{"formula": "tetragonal NbAs(001) deposited on tetragonal TaO2(100)", "xc": "r2SCAN+rVV10", "minimum interfacial distance [Å]": 2.08}
{"formula": "cubic FeCo(110) deposited on orthorhombic BaTiO3(010)", "xc": "r2SCAN+rVV10", "minimum interfacial distance [Å]": 2.06, "dipole potential step across the interface [eV]": 1.42}
{"formula": "hexagonal Ti(10-10) deposited on rhombohedral LiTaO3(11-20)", "xc": "r2SCAN+rVV10", "minimum interfacial distance [Å]": 1.97, "dipole potential step across the interface [eV]": 0.51}
{"formula": "hexagonal Zn(10-10) deposited on post-perovskite CaPtO3(001)", "xc": "r2SCAN+rVV10", "minimum interfacial distance [Å]": 1.95}
{"formula": "fcc Au(111) deposited on spinel Mg2GeO4(111)", "xc": "r2SCAN+rVV10", "minimum interfacial distance [Å]": 2.12, "dipole potential step across the interface [eV]": -0.461}
{"formula": "orthorhombic Pd7Se4(010) deposited on hexagonal BN(0001)", "xc": "r2SCAN+rVV10", "minimum interfacial distance [Å]": 2.39, "dipole potential step across the interface [eV]": 0.723}
{"formula": "α-Al(100) deposited on orthorhombic Cs2S3(110)", "xc": "r2SCAN+rVV10", "minimum interfacial distance [Å]": 2.27, "dipole potential step across the interface [eV]": 0.947}
{"formula": "cubic TiN(100) deposited on post-perovskite CaPtO3(010), lattice match 3", "xc": "r2SCAN+rVV10", "minimum interfacial distance [Å]": 1.88, "dipole potential step across the interface [eV]": -3.84}
{"formula": "cubic LaSn3(110) deposited on tetragonal ZnSnP2(110)", "xc": "r2SCAN+rVV10", "minimum interfacial distance [Å]": 2.80, "dipole potential step across the interface [eV]": -1.46}
{"formula": "Im-3m Ta(111) on F-43m ZnSe(111)A, fit 2", "xc": "r2SCAN+rVV10", "minimum interfacial distance [Å]": 2.53, "dipole potential step across the interface [eV]": -0.409}
{"formula": "hexagonal Co(10-11) deposited on trigonal BeF2(10-10)", "xc": "r2SCAN+rVV10", "minimum interfacial distance [Å]": 1.99, "dipole potential step across the interface [eV]": -0.706}
{"formula": "Cmcm ZrSi2(010) on P-43m Cu3VS4(100)", "xc": "r2SCAN+rVV10", "minimum interfacial distance [Å]": 2.30}
{"formula": "orthorhombic Cu2GeTe3(010) deposited on cubic GeTe(110)", "xc": "r2SCAN+rVV10", "minimum interfacial distance [Å]": 2.60, "dipole potential step across the interface [eV]": -0.16}
{"formula": "trigonal SiO2(01-11) deposited on tetragonal K2PdCl4(001)", "xc": "r2SCAN+rVV10", "minimum interfacial distance [Å]": 2.54}
{"formula": "cubic TiN(100) deposited on cubic Na2S(110), lattice match 2", "xc": "r2SCAN+rVV10", "minimum interfacial distance [Å]": 2.65, "dipole potential step across the interface [eV]": 0.395}
{"formula": "SiO2(100) (I-42d) deposited on orthorhombic InS(010)", "xc": "r2SCAN+rVV10", "minimum interfacial distance [Å]": 2.04}